Co2FeGa (Fm-3m) by DFT (r2SCAN) -> rms displacement along one axis at 298 K (Co) 0.060 Å, rms displacement along one axis at 298 K (Fe) 0.059 Å, rms displacement along one axis at 298 K (Ga) 0.063 Å
TaSbF10 (P-1, #2) by r2SCAN+rVV10 -> rms displacement along one axis at 298 K (Ta) 0.116 Å, rms displacement along one axis at 298 K (Sb) 0.113 Å, rms displacement along one axis at 298 K (F) 0.158 Å
hexagonal cobalt(II) oxide by r2SCAN+U -> rms displacement along one axis at 298 K (Co) 0.091 Å, rms displacement along one axis at 298 K (O) 0.091 Å
MgZr4N5 (I4/m, #87) by DFT (r2SCAN) -> rms displacement along one axis at 298 K (Mg) 0.068 Å, rms displacement along one axis at 298 K (Zr) 0.052 Å, rms displacement along one axis at 298 K (N) 0.061 Å
YZnSn2 (P4/nmm) by DFT (r2SCAN) -> rms displacement along one axis at 298 K (Y) 0.096 Å, rms displacement along one axis at 298 K (Zn) 0.198 Å, rms displacement along one axis at 298 K (Sn) 0.159 Å
brookite TiO2 (Pbca) by DFT (r2SCAN) -> rms displacement along one axis at 298 K (Ti) 0.068 Å, rms displacement along one axis at 298 K (O) 0.073 Å
Gd3AlO (Pm-3m, #221) by DFT (r2SCAN) -> rms displacement along one axis at 298 K (Gd) 0.088 Å, rms displacement along one axis at 298 K (Al) 0.095 Å, rms displacement along one axis at 298 K (O) 0.079 Å